Simulation summary

compound  symmetry  case  theory  result
Y2CN2O2  P63/mmc  +1.5% uniaxial strain along [0001]  DFT-r2SCAN  frequency of the lowest Γ-point optical mode (negative values denote imaginary frequencies) 27.77 1/cm; ε_∞ (isotropic average) 3.795; long-wavelength index of refraction (isotropic average) 1.948; extraordinary minus ordinary refractive index 0.280
tetragonal BaAl2Se4  I4/m  in the BaFe2Se4 lattice  DFT-r2SCAN  frequency of the lowest Γ-point optical mode (negative values denote imaginary frequencies) 15.48 1/cm
orthorhombic MoAlSi  Fdd2  -  PET-OMAD-S (machine-learned potential)  frequency of the lowest Γ-point optical mode (negative values denote imaginary frequencies) 157.5 1/cm
rock-salt CaO  Fm-3m  +4.5% shear strain between [110] and [001]  DFT-r2SCAN  frequency of the lowest Γ-point optical mode (negative values denote imaginary frequencies) 287.8 1/cm
trigonal In2Se  P-3m1  -0.5% (11-20) biaxial strain  MACE-MPA-0 (machine-learned potential)  frequency of the lowest Γ-point optical mode (negative values denote imaginary frequencies) 63.19 1/cm
cubic CsKS  F-43m  -  DFT-r2SCAN  frequency of the lowest Γ-point optical mode (negative values denote imaginary frequencies) 88.02 1/cm
orthorhombic BaScAgSe3  Cmcm  in the BaYAgSe3 lattice  PET-OMAD-S (machine-learned potential)  frequency of the lowest Γ-point optical mode (negative values denote imaginary frequencies) 39.57 1/cm
hexagonal MoPd7  P-6m2  -  DFT-HSE06  frequency of the lowest Γ-point optical mode (negative values denote imaginary frequencies) -31.16 1/cm
MgIn2Se4  Fd-3m  -  MACE-MPA-0 (machine-learned potential)  frequency of the lowest Γ-point optical mode (negative values denote imaginary frequencies) 28.61 1/cm
trigonal LaYCu2Ga2  P-3m1  -  DFT-PBEsol  frequency of the lowest Γ-point optical mode (negative values denote imaginary frequencies) 68.43 1/cm
cubic NbNi2  Fd-3m  -  MACE-MPA-0 (machine-learned potential)  frequency of the lowest Γ-point optical mode (negative values denote imaginary frequencies) 69.27 1/cm
tetragonal NiCu2  I4/mmm  -  DFT-r2SCAN  frequency of the lowest Γ-point optical mode (negative values denote imaginary frequencies) 162.9 1/cm
cubic Ag3Ga  Pm-3m  +1.6% (111) biaxial strain  DFT (LDA)  frequency of the lowest Γ-point optical mode (negative values denote imaginary frequencies) 83.05 1/cm
BaCu2  P6/mmm  -  DFT-HSE06  frequency of the lowest Γ-point optical mode (negative values denote imaginary frequencies) 97.09 1/cm
hexagonal Ta4Rh3  P6/mmm  -  PET-OMat-S (machine-learned potential)  frequency of the lowest Γ-point optical mode (negative values denote imaginary frequencies) 50.64 1/cm
NiRu3Cu8  P-3m1  -  DFT-r2SCAN  frequency of the lowest Γ-point optical mode (negative values denote imaginary frequencies) 102.0 1/cm
orthorhombic Al6As5Sb  C222  -  GFN1-xTB (tight binding)  frequency of the lowest Γ-point optical mode (negative values denote imaginary frequencies) 28.38 1/cm
tetragonal HfRu2B2  I4/mmm  external pressure of 12 GPa  optB88-vdW  frequency of the lowest Γ-point optical mode (negative values denote imaginary frequencies) 128.7 1/cm
MgSr2Zn  Fm-3m  -  HISS  frequency of the lowest Γ-point optical mode (negative values denote imaginary frequencies) 57.46 1/cm
wurtzite BP  P63mc  -  DFT-PBEsol  frequency of the lowest Γ-point optical mode (negative values denote imaginary frequencies) 209.7 1/cm
Ga2Al3N5  R3m  -2.4% biaxial strain in the (0001) plane  DFT-r2SCAN  frequency of the lowest Γ-point optical mode (negative values denote imaginary frequencies) 101.5 1/cm; mean κ_lat (T = 300 K) 157.7 W/mK; κ_L perpendicular to c at 300 K 191.6 W/mK; mean phonon thermal conductivity κ_ph at 300 K, excluding phonon-isotope scattering 171.0 W/mK
monoclinic ScS2  C2/m  in the LuS2 lattice  DFT-r2SCAN  frequency of the lowest Γ-point optical mode (negative values denote imaginary frequencies) 113.5 1/cm; ε_∞ (isotropic average) 7.660; long-wavelength index of refraction (isotropic average) 2.768
rhombohedral Na3MnH6  R-3  biaxially strained by -3.6% in the (11-20) plane, cell otherwise fixed  DFT-HSE06  frequency of the lowest Γ-point optical mode (negative values denote imaginary frequencies) 36.37 1/cm
orthorhombic AgMgCuS2  Pccm  external pressure of 1.5 GPa  DFT-HSE06  frequency of the lowest Γ-point optical mode (negative values denote imaginary frequencies) 30.79 1/cm